Simulation summary

formula  symmetry  theory  bulk modulus [GPa]
Ga3Al2P4Sb  R3m  MACE-MPA-0 (machine-learned potential)  76